GeTe2 [I-42d, No. 122] by r2SCAN+rVV10 => C_V at 50 K 37.8 J/(mol K), C_V at 100 K 56.4 J/(mol K), C_V at 200 K 68.7 J/(mol K), C_V at 298 K 72.0 J/(mol K), C_V at 600 K 74.1 J/(mol K), C_V at 1000 K 74.7 J/(mol K)
Co2AgCu3 [P4/mmm, No. 123], in the Pt2AgCu3 lattice by PBEsol+DMFT => electronic specific heat coefficient 116.58 mJ/(mol K²)